Calculated properties

| Compound | Symmetry | Theory | Bulk modulus B0 [GPa] |
|---|---|---|---|
| TbPd2Ge | Pnma | DFT (r2SCAN) | 128 |